With HSE06 with independent particles, at long wavelengths, we obtain for high-temperature clinopyroxene CrLiSi₂O₆ a long-wave birefringence by independent particles on HSE06's bands of 0.005 and a long-wave refractive index by independent particles on HSE06's bands of 1.72.